Sn3Th5 (P63/mcm, no. 193) by DFT-r2SCAN → cell volume 501.4 Å³, number of atoms in the cell 16
La2SrO4 (Fd-3m, no. 227) by DFT-HSE06 → cell volume 1092 Å³, number of formula units Z 8